Task: estimate the r2SCAN+rVV10 result for NaInS₂ (R3̄m).
Answer: net magnetic moment 0.00 μB per formula unit

Q: What does r2SCAN+U give for NaSrFeF₆ (P3̄1c) (remark: the magnetic order is undecided)?
A: The net magnetic moment is 0.00 μB per formula unit.

Task: estimate the DFT (PBEsol) result for FeCo₃PtNi₃ (P4̄m2) (remark: another spin order may be lower).
Answer: net magnetic moment 10.16 μB per formula unit

Q: What does DFT (r2SCAN) give for gamma-CuI (F-43m)?
A: The net magnetic moment is 0.00 μB per formula unit.

Q: What does DFT (r2SCAN) give for potarite (PdHg)?
A: The net magnetic moment is 0.00 μB per formula unit.

Q: What does DFT (r2SCAN) give for LiMg₂Tl₅ (R3̄m)?
A: The net magnetic moment is 0.00 μB per formula unit.

Task: estimate the DFT (PBEsol) result for 2H-VS₂ (P6₃/mmc) (remark: other calculations of this phase find no net moment).
Answer: net magnetic moment 0.72 μB per formula unit

Q: What does r2SCANh give for Zn₂MnNbO₆ (P1) (remark: other calculations of this phase find no net moment)?
A: The net magnetic moment is 4.0 μB per formula unit.

Q: What does B3LYP give for PbZr2O6 (P-31m)?
A: The net magnetic moment is 0.00 μB per formula unit.

Task: estimate the DFT (r2SCAN) result for rutile MgF₂ (P4₂/mnm).
Answer: net magnetic moment 0.00 μB per formula unit

Q: What does DFT (r2SCAN) give for 6H-LiBa₃Ru₂O₉ (remark: not the ground state)?
A: The net magnetic moment is 5.00 μB per formula unit.

Task: estimate the DFT (r2SCAN) result for Sr₂Fe₂As₂N (C2/m).
Answer: net magnetic moment 0.00 μB per formula unit

Q: What does DFT (r2SCAN) give for SrCe₂O₄ (R3̄m)?
A: The net magnetic moment is 0.00 μB per formula unit.

Task: estimate the DFT (LDA) result for Ti₄Ta₂Sn₃C₄ (P6̄m2).
Answer: net magnetic moment 0.00 μB per formula unit

Q: What does DFT (r2SCAN) give for ReN₃ (Pmmn)?
A: The net magnetic moment is 0.00 μB per formula unit.

Q: What does DFT (r2SCAN) give for ScMn₂Fe₄Ga₂Ge₂Si₂ (Immm)?
A: The net magnetic moment is 0.00 μB per formula unit.

Task: estimate the r2SCAN+rVV10 result for CsYCdSe₃ (Cmcm).
Answer: net magnetic moment 0.00 μB per formula unit

Task: estimate the hybrid DFT (HSE06) result for MgMnCu2N (P4/mmm) (remark: not the ground state).
Answer: net magnetic moment 3.10 μB per formula unit

Task: estimate the PBE+U result for Ag₃Co₃CrO₈ (R3̄m) (remark: another spin order may be lower).
Answer: net magnetic moment 2.00 μB per formula unit

Q: What does DFT (r2SCAN) give for Ti4MnGa3 (P4/mmm)?
A: The net magnetic moment is 0.31 μB per formula unit.

Q: What does DFT (r2SCAN) give for Na₂Al₃Ti₂O₉ (Cm)?
A: The net magnetic moment is 0.00 μB per formula unit.

Q: What does r2SCAN+SOC give for Ru₃Ga (Fm3̄m) (remark: another spin order may be lower)?
A: The net magnetic moment is 2.56 μB per formula unit.

Task: estimate the r2SCAN+U+rVV10 result for WTcCl₆ (C2).
Answer: net magnetic moment 0.00 μB per formula unit

Q: What does DFT (r2SCAN) give for Sr2Zn3 (Cmcm)?
A: The net magnetic moment is 0.00 μB per formula unit.